formula	symmetry	theory	formation energy [eV per atom]
MgGa2Se2S2	R-3m	r²SCAN+rVV10	-1.0